DFT results

Task: estimate the PBE result for CrLiO4Rb (#159).
Answer: volume of the unit cell 241.9 Å³, number of atoms in the cell 14 and volume per atom 17.28 Å³

Task: estimate the r²SCAN+rVV10 result for BaEr2Se4 (#62).
Answer: cell volume 783.7 Å³ and number of atoms in the cell 28

Task: estimate the r²SCAN result for Au2InSr5 (#140).
Answer: conventional cell volume (32 atoms) 1128 Å³

Task: estimate the r²SCAN result for HfPd12Sn3 (P4/mmm).
Answer: unit-cell volume 255.4 Å³, number of atoms in the cell 16 and volume per atom 15.96 Å³

Task: estimate the r²SCAN result for AgAs2BaZn (#119).
Answer: unit cell volume (Z = 2) 234.0 Å³

Q: What does PET-OMat-S (machine-learned potential) give for V5Co8 (R-3m)?
A: The unit cell volume (hexagonal axes) is 453.6 Å³ and the number of formula units Z is 3.

Q: What does PBE+U give for Fe3Na3O8Te (#12)?
A: The volume of the conventional unit cell (Z = 2) is 378.0 Å³ and the volume per atom is 12.60 Å³.

Q: What does PBEsol give for Ru4Se3Te5 (#146)?
A: The conventional cell volume (hexagonal axes) is 719.8 Å³ and the number of formula units Z is 3.

Q: What does HSE06 give for Na2AuSb (Cmcm)?
A: The volume of the conventional unit cell (16 atoms) is 417.6 Å³.

Task: estimate the r²SCAN result for O11Ra5Sc4 (#9).
Answer: unit cell volume 1431 Å³, number of atoms in the cell 80 and volume per atom 17.89 Å³

Q: What does r²SCAN give for plutonia (#141)?
A: The unit cell volume (12 atoms) is 206.0 Å³.

Task: estimate the PET-MAD-S 1.6+D3(BJ) (machine-learned potential) result for At8CdMg3 (#121).
Answer: unit cell volume (24 atoms) 1014 Å³

Q: What does SCAN give for GeSi5Sn2 (#156)?
A: The cell volume is 190.5 Å³, the number of formula units Z is 1 and the volume per atom is 23.81 Å³.

Task: estimate the r²SCAN result for niobium(IV) diphosphate (#2).
Answer: unit-cell volume (10 atoms) 148.6 Å³

Q: What does r²SCAN give for CrGa2Ni2 (#129)?
A: The unit cell volume (40 atoms) is 486.8 Å³ and the volume per atom is 12.17 Å³.

Q: What does PET-MAD-S 1.6 (machine-learned potential) give for CHfNTi (#160)?
A: The unit cell volume (hexagonal axes, 12 atoms) is 131.9 Å³ and the volume per atom is 10.99 Å³.

Task: estimate the HSE06+D3 result for corundum-type Ti2O3 (R-3c).
Answer: conventional cell volume (hexagonal axes) 307.2 Å³ and number of formula units Z 6

Q: What does r²SCAN+rVV10 give for Mg3Ga2Se6 (P1)?
A: The volume of the unit cell (Z = 1) is 280.9 Å³.

Task: estimate the PET-OMat-S (machine-learned potential) result for Rb2MnF6 (Fm-3m).
Answer: conventional cell volume 661.8 Å³ and number of formula units Z 4

Task: estimate the r²SCAN result for Ag2Au5La5 (#12).
Answer: cell volume 630.7 Å³ and number of formula units Z 2

Task: estimate the rSCAN result for HfPdZn2 (#216).
Answer: cell volume (Z = 4) 251.9 Å³

Task: estimate the r²SCAN result for Bi6O16S2Zn (#5).
Answer: cell volume (50 atoms) 722.5 Å³ and volume per atom 14.45 Å³

Q: What does r²SCAN+rVV10 give for BiIrS3 (Pnma)?
A: The unit cell volume (20 atoms) is 400.0 Å³.

Q: What does BEEF-vdW give for rutile-type zinc(II) fluoride?
A: The unit cell volume (Z = 2) is 74.64 Å³ and the volume per atom is 12.44 Å³.